DFT results

Calculations on CdP2 [Pna21] with PBEsol+D3 yield a unit cell volume (Z = 4) of 265.9 Å³.

Calculations on K$_2$TaNbO$_6$ [#123] with DFT-PBE yield a unit cell volume of 130.5 Å³ and a number of formula units Z of 1.

With r2SCAN+rVV10, we obtain for Hg$_2$Cd(AsF$_6$)F [#159] a unit cell volume of 379.1 Å³ and a number of formula units Z of 2.

With r2SCAN+U, we obtain for Cr$_4$B$_6$O$_{15}$ [#146] a unit cell volume (hexagonal axes, Z = 3) of 796.5 Å³ and a volume per atom of 10.62 Å³.

Calculations on AlPtS$_2$ [#166] with DFT-r2SCAN yield a unit cell volume (hexagonal axes, Z = 3) of 214.3 Å³ and a volume per atom of 17.85 Å³.

Calculations on Pb$_7$Se$_3$Te$_4$ [#166] with GFN1-xTB (tight binding) yield a unit cell volume (hexagonal axes) of 1186 Å³, a number of atoms in the cell of 42 and a volume per atom of 28.25 Å³.

Calculations on Sn3Bi6Sb2As [C2/m] with optPBE-vdW yield a unit cell volume of 772.3 Å³ and a number of formula units Z of 2.

Calculations on TaSbO$_5$ [#38] with DFT-PBEsol yield a unit cell volume of 193.5 Å³ and a number of formula units Z of 2.

Calculations on CsK2CaBr5 [Immm] with r2SCAN+rVV10 yield a unit cell volume of 676.3 Å³ and a number of formula units Z of 2.

With DFT-PBEsol, we obtain for AgNa$_3$O$_2$ [#166] a unit cell volume (hexagonal axes, Z = 3) of 352.2 Å³.

With DFT-PBEsol, we obtain for Ag2SnF6 [P-31m] a unit cell volume (9 atoms) of 140.8 Å³.

With DFT-r2SCAN, we obtain for Sc$_4$PtAg$_2$Ga [#166] a unit cell volume (hexagonal axes, 24 atoms) of 455.6 Å³.